First-principles data

DFT (r2SCAN) predicts that ordered La$_3$Mg$_{0.5}$Zn$_{0.5}$ (space group No. 139) has a net magnetic moment μ of 0.0 Bohr magnetons per atom.

DFT-PBEsol predicts that FeCo2Ga (space group Fm-3m) (+2.4% biaxial strain in the (001) plane) (remark: without LO-TO splitting) has an ω$_{max}$(Γ) of 258 cm^-1.

r²SCAN+rVV10 gives ordered CdSnAs$_{1.5}$P$_{0.5}$ (space group No. 5) (at T = 600 K) a frequency below which phonons contribute 50% of κ$_L$ of 29 cm^-1 and a frequency below which phonons contribute 90% of κ$_L$ of 79 cm^-1.

DFT (r2SCAN) gives Ba$_2$Pt$_3$O$_8$ (space group No. 12) a K/μ of 3.52, a P-wave velocity V$_P$ of 4.42 km s⁻¹, a transverse sound velocity of 2.01 km s⁻¹, a v$_m$ of 2.26 km s⁻¹, a Θ$_D$ of 271 K and a minimum lattice contribution to the thermal conductivity of 0.76 W/mK.

AM05 gives ZrNbAs (space group No. 129) (remark: doubtful: it includes the strain energy of another functional's geometry) an E$_f$ of -0.9 eV per atom.

r²SCAN+U predicts that Mg$_3$MnO$_4$ (space group No. 47) has a vib. free energy (50 K) of 67 meV/atom, a vib. free energy (100 K) of 67 meV/atom, a vib. free energy (200 K) of 61 meV/atom, a vib. free energy (298 K) of 48 meV/atom, a vib. free energy (600 K) of -27 meV/atom and a vib. free energy (1000 K) of -183 meV/atom.

DFT (r2SCAN) gives AgSbSeS (space group No. 123) a mean atomic volume of 22 Å³ per atom.

DFT (r2SCAN) gives Ca$_2$Sc$_2$Sn$_2$O (space group No. 139) a ħω_p (intraband, unscreened) of 1.53 eV, a minimum Drude plasma frequency over polarization directions of 1.22 eV, a first (lowest) plasmon energy of 13.08 eV, a fraction of incident sunlight absorbed by an opaque specimen of 58 %, a T$_{lum}$ (film thickness 10 nm) of 34 % and a bandwidth of hyperbolic dispersion of 0.00 eV.

MACE-MPA-0 (machine-learned potential) gives Hf$_2$MoCd (space group No. 123) a Hill shear modulus of 54.97 GPa, a VRH-averaged elastic modulus E of 142.7 GPa, an elastic stiffness c11 of 216.1 GPa, an elastic stiffness c12 of 75.38 GPa, an elastic stiffness c13 of 93.59 GPa and an elastic stiffness c33 of 129.1 GPa.

hybrid DFT (HSE06) gives La$_4$Pd$_3$Rh (space group No. 2) (P1 chemical order, 25% hetero-pairs) a computed energy gap of 0.0 eV.

MACE-MPA-0 (machine-learned potential) gives Sr2CaSe3 (space group P-3m1) an E$_f$ of -2.1 eV per atom.

hybrid DFT (HSE06) predicts that Cs$_3$Gd(PO$_4$)$_2$ (space group No. 4) has a computed energy gap of 6.2 eV.